Calculated properties

F5MnV in C2/c, #15 was studied in r²SCAN+U and HSE06, where its highest longitudinal-optic (LO) polar mode frequency equals 707 cm-1. Within DFT-r2SCAN, SrPa9O20 in P-1 is found to have a net magnetic moment μ of 0.23 μB/atom. Heusler Co2SnTi was studied in DFT-r2SCAN, where its modulus of rigidity (G) equals 92 GPa and its tensile modulus equals 234 GPa. Pd5Zr3 in P4/mmm, #123 (+2.25% uniaxial strain parallel to [110]) was studied in DFT-PBEsol, where its average DOS within approximately ±0.2 eV of the Fermi level equals 0.534 states/eV per atom, its strain energy equals 5.731 meV per atom and its σ (uniaxial, tension positive) equals 4.761 GPa. Within r²SCAN+rVV10 shifted to the HSE06 gap, Cd2HgS2Se in Cmc2_1, #36 is found to have a refractive index n (λ → ∞) of 2.53, a high-frequency dielectric constant ε_∞ of 6.38, a refractive index at a wavelength of 589 nm of 2.68, a birefringence Δn at long wavelengths of 0.011, a birefringence at a wavelength of 589 nm of 0.065 and a direct absorption edge (α = 1 μm⁻¹) of 1.43 eV. Within r²SCAN+rVV10, amorphous Ge39Se40Te21 (remark: a learned potential made the glass; its conductivities tend to be high) is found to have a minimum thermal conductivity κ_min at room temperature from the Cahill model of 0.28 W m-1 K-1, a high-temperature k_min from the Cahill model of 0.29 W m-1 K-1, a longitudinal wave velocity of 2.39 km/s and a shear wave velocity of 1.30 km/s. Within DFT-r2SCAN, LaMgO6SrTa in Pc, #7 is found to have a bulk modulus B of 149 GPa. Within DFT-PBEsol, Mo3Nb2Ti in Cmm2, #35 is found to have a lowest zone-centre optic mode frequency (negative when imaginary) of 65.13 cm-1, an electron-phonon interaction constant lambda of 0.950 and an electron mean free path (EMFP) at room temperature of 4.437 nm.